Q: What does r2SCAN give for KRb3Tl4S4 in P3m1?
A: The mean electronic dielectric constant ε_∞ is 5.069 and the long-wavelength index of refraction (isotropic average) is 2.252.

Q: What does r²SCAN+D3(BJ) give for Li3NbSeTe3 in R3m (remark: doubtful)?
A: The mean electronic dielectric constant ε_∞ is 9.070 and the long-wavelength index of refraction (isotropic average) is 3.012.

Task: estimate the PBEsol result for HgZn3S2Se2 in P3m1 (remark: doubtful).
Answer: mean electronic dielectric constant ε_∞ 7.838, directionally averaged lattice thermal conductivity κ_L at 300 K 3.021 W/m·K, in-plane (⊥ c) lattice thermal conductivity at 300 K 3.616 W/m·K, phonon thermal conductivity along the c-axis at 300 K 1.830 W/m·K, orientation-averaged phonon thermal conductivity at 300 K for isotopically pure material 3.090 W/m·K and long-wavelength index of refraction (isotropic average) 2.800

Task: estimate the PBEsol result for Mo4Sn3PbO16 in R3.
Answer: mean electronic dielectric constant ε_∞ 4.649, long-wavelength index of refraction (isotropic average) 2.156 and double refraction (n_e − n_o) 0.017

Q: What does LDA give for Ba2AlTaO6 in Fm-3m?
A: The mean electronic dielectric constant ε_∞ is 4.693, the long-wavelength index of refraction (isotropic average) is 2.166 and the double refraction (n_e − n_o) is 0.000.

Q: What does PBEsol give for B2PAs in I-42d (-3% uniaxial strain along [110]) (remark: doubtful)?
A: The mean electronic dielectric constant ε_∞ is 9.706 and the long-wavelength index of refraction (isotropic average) is 3.115.

Task: estimate the LDA result for NaAgLiRhH6 in F-43m.
Answer: mean electronic dielectric constant ε_∞ 6.088, long-wavelength index of refraction (isotropic average) 2.467 and double refraction (n_e − n_o) 0.000

Task: estimate the PBEsol result for Ba2MgSeO6 in Fm-3m (remark: doubtful).
Answer: mean electronic dielectric constant ε_∞ 4.532, directionally averaged lattice thermal conductivity κ_L at 300 K 7.637 W/m·K, orientation-averaged phonon thermal conductivity at 300 K for isotopically pure material 7.723 W/m·K and long-wavelength index of refraction (isotropic average) 2.129